{"formula": "TiAl3N4", "sg": "No. 221", "case": "using the Al3InN4 cell parameters", "xc": "TASK", "spectral reflectance at 589 nm [%]": 3.598, "real part of the complex refractive index at 589 nm": 1.456, "extinction coefficient κ (λ = 589 nm)": 0.098, "real part of the complex refractive index at 193 nm": 2.486, "extinction coefficient κ (λ = 193 nm)": 1.043}
{"formula": "CdZn2O3", "sg": "No. 9", "xc": "DFT (r2SCAN)", "elastic constant C46 [GPa]": -17.3}
{"formula": "Sn2SbCl7", "sg": "No. 15", "xc": "r²SCAN+rVV10", "energy above the convex hull [meV atom⁻¹]": 64, "cohesive energy Ec [eV/atom]": 3.00, "theoretical density [g cm⁻³]": 3.48, "formation enthalpy with spin-orbit coupling [eV/atom]": -1.098}
{"formula": "Hf3GeO8", "sg": "No. 215", "case": "antisite germanium on the hafnium sublattice (Ge_Hf)", "xc": "r²SCAN with HSE06 band edges", "full width at half maximum of the emission band at 300 K for hole capture at charge -2 [eV]": 0.69}
{"formula": "Fe2Ir3", "sg": "R-3m", "xc": "DFT (r2SCAN)", "R(450 nm) [%]": 63, "R(550 nm) [%]": 68, "R(633 nm) [%]": 72, "R(650 nm) [%]": 72}
{"formula": "YAl2Sn", "sg": "No. 123", "xc": "DFT (r2SCAN)", "interband ε2 at 3 eV": 14, "interband ε2 at 5 eV": 7.7}
{"formula": "CdGa2O4", "sg": "No. 111", "xc": "DFT-PBEsol", "minimum optical phonon frequency ω_min at the Γ point (imaginary modes negative) [cm^-1]": 85.39, "direction-averaged optical dielectric constant": 4.021, "average lattice thermal conductivity at 300 K [W m-1 K-1]": 11.95, "κ_lat ⊥ c at 300 K [W m-1 K-1]": 14.19, "κL along the c axis at 300 K [W m-1 K-1]": 7.472, "average lattice thermal conductivity of the isotopically pure crystal at 300 K [W m-1 K-1]": 12.18}
{"formula": "Bi(0001)/1L ZrS2", "xc": "r²SCAN+rVV10", "unrelaxed interfacial cleavage energy [J/m^2]": 0.341, "equilibrium interlayer distance deq [Å]": 3.08, "work function Φ of the contact [eV]": 4.04, "vacuum level change (sheet-covered minus bare surface) [eV]": 1.21}
{"formula": "ordered Ba0.25Sr0.75Si2", "sg": "No. 155", "xc": "PBE0", "remark": "doubtful: it includes the strain energy of another functional's geometry", "enthalpy of mixing ΔH_mix from the P4332 end members BaSi2 and SrSi2 [meV atom⁻¹]": 2.070}
{"formula": "ThMg(210)", "sg": "No. 221", "xc": "DFT (r2SCAN)", "surface energy [J/m^2]": 1.1}
{"formula": "ScMgNiRh", "sg": "No. 216", "xc": "DFT (r2SCAN)", "interband ε2 at 3 eV": 9.9, "interband ε2 at 5 eV": 8.3}
{"formula": "Pnma YF3(010) on Fm-3m NbN(100)", "xc": "r²SCAN+rVV10", "remark": "this method missed its lab check", "out-of-plane static permittivity of the film's bulk crystal": 8.93, "high-frequency relative permittivity ε∞ of the film's bulk crystal along the interface normal": 2.59}
{"formula": "RbGdTe2O8", "sg": "No. 15", "xc": "DFT (r2SCAN)", "rubidium 4p occupation number per atom": 6.0, "mean energy of the filled rubidium 4p states measured from the valence band edge [eV]": -7.88, "gadolinium 5d occupation number per atom": 1.2, "mean energy of the filled gadolinium 5d states measured from the valence band edge [eV]": -2.72, "gadolinium 4f occupation number per atom": 7.1, "mean energy of the filled gadolinium 4f states measured from the valence band edge [eV]": -2.17}
{"formula": "La5Al5Sn", "sg": "P-6m2", "xc": "DFT (r2SCAN)", "nearest-neighbour spacing d(Al–Al) [Å]": 2.73, "La–Al nearest-neighbor distance [Å]": 3.10, "La–Sn nearest-neighbor distance [Å]": 3.27}
{"formula": "ordered Mg0.25Hg0.25Cd0.5S", "sg": "No. 121", "case": "lithium dopant on a mercury site (Li_Hg)", "xc": "r²SCAN+rVV10 with HSE06 band edges", "remark": "further charges may be stable", "number of unpaired electrons (q = 0)": 1, "number of unpaired electrons (q = -1)": 0.00}
{"formula": "Ti2Si2O7", "sg": "No. 12", "case": "using the Sc2Si2O7 cell parameters", "xc": "PBEsol+DMFT", "largest persistent d-electron local moment in the paramagnet [μB]": 0.971, "largest instantaneous d-shell magnetic moment [μB]": 1.297}
{"formula": "Sc2AlNbO7", "sg": "No. 8", "case": "neutral antisite niobium on the scandium sublattice (Nb_Sc), 33-site supercell, all Δμ = 0 relative to the elemental phases", "xc": "hybrid DFT (HSE06)", "energy of formation [eV]": 4.4}
{"formula": "BeZn2O3", "sg": "No. 44", "xc": "DFT (r2SCAN)", "minimum optical phonon frequency ω_min at the Γ point (imaginary modes negative) [cm^-1]": 119.8}
{"formula": "BaRu(BO3)2", "sg": "No. 167", "xc": "r²SCAN shifted to the HSE06 gap", "refractive index n (λ → ∞)": 2.13, "electronic dielectric constant": 4.55, "real part of the complex refractive index at 589 nm": 4.20, "long-wavelength birefringence": 0.380, "Δn at 589 nm": 3.041, "direct absorption onset at α = 1 μm⁻¹ [eV]": 2.10}
{"formula": "CaPd4B", "sg": "No. 62", "xc": "DFT (r2SCAN)", "Vzz(Ca) [×10²¹ V/m²]": 1.74, "quadrupole asymmetry parameter for calcium": 0.79, "unsigned quadrupole coupling constant (QCC) of Ca [MHz]": 1.72, "frequency of the uppermost Ca NQR line [MHz]": 0.343, "Vzz(B) [×10²¹ V/m²]": -0.65, "quadrupole asymmetry parameter for boron": 0.66}
{"formula": "KPaSe2S", "sg": "P4/mmm", "xc": "r²SCAN+rVV10", "energy separation ΔE to the next valence band [eV]": 0.11}
{"formula": "CuZn3InS5", "sg": "Cm", "xc": "DFT (r2SCAN)", "theoretical density [g cm⁻³]": 4.39, "energy above the convex hull of competing phases [meV atom⁻¹]": 24, "cohesive energy Ec [eV/atom]": 3.37}
{"formula": "ordered Mg0.5Zn0.5AgGa", "sg": "No. 11", "xc": "DFT (r2SCAN)", "silver 4d occupation number per atom": 9.8, "centre of gravity of the occupied Ag 4d states with respect to the Fermi energy [eV]": -5.36, "zinc 3d occupation number per atom": 10, "centre of gravity of the occupied Zn 3d states with respect to the Fermi energy [eV]": -7.72, "gallium 4s occupation number per atom": 1.3, "centre of gravity of the occupied Ga 4s states with respect to the Fermi energy [eV]": -6.65}
{"formula": "Ti3SeCl7", "sg": "No. 143", "case": "evaluated at temperature T = 300 K", "xc": "r²SCAN+U+rVV10", "κph [W m-1 K-1]": 3.0, "κL (isotopically pure) [W m-1 K-1]": 3.0, "κph with boundary scattering for 100 nm grains [W m-1 K-1]": 2.2, "thermal diffusivity due to phonons [mm²/s]": 1.8, "CV per unit volume [MJ/(m³ K)]": 1.61, "heat-capacity-weighted anharmonic phonon linewidth as a percentage of frequency": 1.8}
{"formula": "CuZnAl", "sg": "No. 44", "xc": "DFT (r2SCAN)", "average net Bader charge per Cu atom [e]": -0.78, "average net Bader charge per Zn atom [e]": -0.44, "average net Bader charge per Al atom [e]": 1.22}
{"formula": "TiPtZn", "sg": "No. 194", "xc": "DFT (r2SCAN)", "remark": "The state that began with all its spins parallel has lost its moments, and lies 16 meV per spin above this order in r2SCAN, which is far more than parallel spins do in the model. So its spins don't follow the model, and none of these values can be relied on", "average spin moment per Ti atom including induced moments [μB]": 0.49}
{"formula": "Pr2O2Te(103) on BaMg2As2(0001)", "xc": "r²SCAN+rVV10 with HSE06 band edges", "remark": "4f levels left out", "valence band offset Ev(Pr2O2Te) − Ev(BaMg2As2) [eV]": -0.43, "conduction band offset Ec(Pr2O2Te) − Ec(BaMg2As2) [eV]": 0.24}
{"formula": "CrFeGe2", "sg": "No. 4", "xc": "DFT (r2SCAN)", "remark": "metallic, and in good metals electrons carry most of the heat", "Pugh ratio (K/G)": 1.78, "longitudinal sound velocity [km s⁻¹]": 5.77, "speed of sound (transverse waves) [km s⁻¹]": 3.27, "Debye sound velocity vD [km s⁻¹]": 3.64, "characteristic Debye temperature Θ [K]": 455, "minimum lattice thermal conductivity κ_min [W m-1 K-1]": 1.2}
{"formula": "Sr3Nb2VO9", "sg": "P-3m1", "xc": "r²SCAN+U", "B0 [GPa]": 159}
{"formula": "Li8HgAl2", "sg": "No. 166", "xc": "DFT (r2SCAN)", "mercury 5d occupation number per atom": 10, "centre of gravity of the occupied Hg 5d states with respect to the Fermi energy [eV]": -7.56, "aluminum 3p occupation number per atom": 3.0, "centre of gravity of the occupied Al 3p states with respect to the Fermi energy [eV]": -1.51}
{"formula": "La7CuBr12", "sg": "No. 148", "xc": "r²SCAN+rVV10", "volume per atom [A^3/atom]": 34}
{"formula": "TaNb2Te4S2", "sg": "No. 156", "xc": "r²SCAN+rVV10", "tantalum 5d occupation number per atom": 3.7, "niobium 4d occupation number per atom": 4.3, "centre of gravity of the occupied Nb 4d states with respect to the Fermi energy [eV]": -2.18, "tellurium 5s occupation number per atom": 1.8, "centre of gravity of the occupied Te 5s states with respect to the Fermi energy [eV]": -10.99, "tellurium 5p occupation number per atom": 4.1}